First-principles data

formula  functional  result
L1_2 phase of Pd$_3$Hf with Hf richness equal to 0.79  PBE surface energies in the Wulff construction  share of {100} facets 12.2 %; share of the leading facets 78.6 %
TiRu (B$_2$) evaluated at 0.8 on the Ru-richness scale  Ours   (PBE, five facets)  share of {100} facets 8.49 %; share of the leading facets 48.9 %; mean work function 4.08 eV